VCoRhZn (space group F-43m, #216) / r2SCAN / CIELAB lightness: 84 / a* value: -1 / CIELAB b* (+ yellow, − blue): 2 / chroma in the CIE L*a*b* colour space: 2
MgCu4Zn2 (space group I4/mmm, #139) / r2SCAN / CIELAB lightness: 91 / a* value: -2 / CIELAB b* (+ yellow, − blue): 10 / chroma in the CIE L*a*b* colour space: 10
CaLaMg (space group I4mm, #107) / r2SCAN / CIELAB lightness: 83 / a* value: 3 / CIELAB b* (+ yellow, − blue): 7 / chroma in the CIE L*a*b* colour space: 8
Y2Rh5AlB2 (space group P4/mbm, #127) / r2SCAN / CIELAB lightness: 75 / a* value: -2 / CIELAB b* (+ yellow, − blue): 3 / chroma in the CIE L*a*b* colour space: 4
Yb2Pd2In (space group P4/mbm, #127) / r2SCAN / CIELAB lightness: 84 / a* value: -3 / CIELAB b* (+ yellow, − blue): 12 / chroma in the CIE L*a*b* colour space: 12
CaAg2Al (space group R-3m, #166) / r2SCAN / CIELAB lightness: 82 / a* value: 7 / CIELAB b* (+ yellow, − blue): 11 / chroma in the CIE L*a*b* colour space: 13
CaLaAgSn (space group F-43m, #216) / r2SCAN / CIELAB lightness: 78 / a* value: -3 / CIELAB b* (+ yellow, − blue): -8 / chroma in the CIE L*a*b* colour space: 9
ordered Zr0.5Ti0.5Co2 (space group F-43m, #216) / r2SCAN / CIELAB lightness: 80 / a* value: 2 / CIELAB b* (+ yellow, − blue): -1 / chroma in the CIE L*a*b* colour space: 3
PtAu3 (space group I4/mmm) / r2SCAN / CIELAB lightness: 81 / a* value: 0.00 / CIELAB b* (+ yellow, − blue): 3 / chroma in the CIE L*a*b* colour space: 3
Sc6In2C (space group Fm-3m, #225) / r2SCAN / CIELAB lightness: 73 / a* value: 7 / CIELAB b* (+ yellow, − blue): 2 / chroma in the CIE L*a*b* colour space: 7
CaY (space group P-3m1, #164) / r2SCAN / CIELAB lightness: 80 / a* value: 0.00 / CIELAB b* (+ yellow, − blue): -1 / chroma in the CIE L*a*b* colour space: 1
La2Ir2Ga (space group Immm, #71) / r2SCAN / CIELAB lightness: 73 / a* value: 3 / CIELAB b* (+ yellow, − blue): -3 / chroma in the CIE L*a*b* colour space: 5
Gd2OsIrP2O2 (space group P-4m2, #115) / r2SCAN / CIELAB lightness: 72 / a* value: -3 / CIELAB b* (+ yellow, − blue): 5 / chroma in the CIE L*a*b* colour space: 6
Sr3Ni6As4P2 (space group Immm, #71) / r2SCAN / CIELAB lightness: 73 / a* value: 0.00 / CIELAB b* (+ yellow, − blue): 12 / chroma in the CIE L*a*b* colour space: 12
Tl4CaCdO8 (space group R3m) / r2SCAN / CIELAB lightness: 51 / a* value: 0.00 / CIELAB b* (+ yellow, − blue): 4 / chroma in the CIE L*a*b* colour space: 4
LaCu (space group Cmcm, #63) / r2SCAN / CIELAB lightness: 82 / a* value: -3 / CIELAB b* (+ yellow, − blue): 15 / chroma in the CIE L*a*b* colour space: 16
HfCu4In (space group F-43m, #216) / r2SCAN / CIELAB lightness: 87 / a* value: -1 / CIELAB b* (+ yellow, − blue): 8 / chroma in the CIE L*a*b* colour space: 8
CoSc2IrO8 (space group Cmmm, #65) / r2SCAN+U / CIELAB lightness: 65 / a* value: 4 / CIELAB b* (+ yellow, − blue): 6 / chroma in the CIE L*a*b* colour space: 7
SnBi2Te (space group P4/nmm, #129) / r2SCAN+rVV10 / CIELAB lightness: 91 / a* value: 1 / CIELAB b* (+ yellow, − blue): 0.00 / chroma in the CIE L*a*b* colour space: 1
Y2Zr (space group I4/mmm, #139) / r2SCAN / CIELAB lightness: 79 / a* value: 0.00 / CIELAB b* (+ yellow, − blue): 4 / chroma in the CIE L*a*b* colour space: 4
FeIr2Al4 (space group R-3m) / r2SCAN / CIELAB lightness: 79 / a* value: 1 / CIELAB b* (+ yellow, − blue): 12 / chroma in the CIE L*a*b* colour space: 12
Ca2Au3Sn (space group Pmm2, #25) / r2SCAN / CIELAB lightness: 74 / a* value: 2 / CIELAB b* (+ yellow, − blue): -3 / chroma in the CIE L*a*b* colour space: 4
Nb2Co2Pt (space group P4/mbm, #127) / r2SCAN / CIELAB lightness: 79 / a* value: 2 / CIELAB b* (+ yellow, − blue): -2 / chroma in the CIE L*a*b* colour space: 3
Pd8Ga2Sn (space group Immm, #71) / r2SCAN / CIELAB lightness: 84 / a* value: -2 / CIELAB b* (+ yellow, − blue): 3 / chroma in the CIE L*a*b* colour space: 3
Sc2RuSn2 (space group C2/m) / r2SCAN / CIELAB lightness: 77 / a* value: 0.00 / CIELAB b* (+ yellow, − blue): 5 / chroma in the CIE L*a*b* colour space: 5
In8Ga6Sn (space group R-3, #148) / r2SCAN / CIELAB lightness: 94 / a* value: 0.00 / CIELAB b* (+ yellow, − blue): 0.00 / chroma in the CIE L*a*b* colour space: 0.00
Nb14ZnSn (space group P4/mmm, #123) / r2SCAN / CIELAB lightness: 82 / a* value: 1 / CIELAB b* (+ yellow, − blue): 6 / chroma in the CIE L*a*b* colour space: 6
A15 Ta3Au (space group Pm-3n, #223) / r2SCAN / CIELAB lightness: 83 / a* value: -4 / CIELAB b* (+ yellow, − blue): 3 / chroma in the CIE L*a*b* colour space: 5
TaPd8Au2 (space group C2/m, #12) / r2SCAN / CIELAB lightness: 84 / a* value: 0.00 / CIELAB b* (+ yellow, − blue): 4 / chroma in the CIE L*a*b* colour space: 4
Ca2Fe2C3 (space group C2/m, #12) / r2SCAN / CIELAB lightness: 71 / a* value: 3 / CIELAB b* (+ yellow, − blue): -1 / chroma in the CIE L*a*b* colour space: 3
TaPt2Se3 (space group P21/m) / r2SCAN+rVV10 / CIELAB lightness: 69 / a* value: -1 / CIELAB b* (+ yellow, − blue): -4 / chroma in the CIE L*a*b* colour space: 4
MgIrGa5 (space group P4/mmm, #123) / r2SCAN / CIELAB lightness: 84 / a* value: -3 / CIELAB b* (+ yellow, − blue): 4 / chroma in the CIE L*a*b* colour space: 5